Compound & Space group & Theory & Remark & Total spin moment per formula unit [μB] \\
\hline
Cs2Mo3Sb3 & P-6m2, #187 & r2SCAN+rVV10 & - & 0.00 \\
BaTa2V2O11 & R-3m, #166 & PBE+U & - & 0.00 \\
CaSc2Rh3 & P4/mmm, #123 & r²SCAN & - & 0.00 \\
KMgH3 & Pm-3m & r2SCAN+rVV10 & - & 0.00 \\
HfNiBC & Cmcm & r²SCAN & the magnetic order is undecided & 0.34 \\
Co4GeSi3 & Pm & DFT-LDA & - & 0.00 \\
MnGe2 & I4/mcm, #140 & r²SCAN & - & 0.00 \\
IrAu3Zn4 & I4/mmm, #139 & r²SCAN & - & 0.00 \\
Sc3CoCu2 & P4/mmm, #123 & TPSS & - & 0.00 \\
kesterite Ag2FeSnS4 & - & r²SCAN & - & 0.00 \\
CaNiVO4 & Pmmn, #59 & PBE+U & another spin order may be lower & 3.00 \\
La3YSb4Te4 & Pmm2, #25 & r2SCAN+rVV10 & - & 0.00 \\